GGA-PBEsol run on WRuN2 in P3m1 finished: density = 11.65 g/cm³, mean distance to the nearest neighbour = 2.004 Å, lattice constant a = 2.837 Å, lattice constant c = 6.398 Å, mean distance from the Ru site to its 4 nearest neighbours = 1.991 Å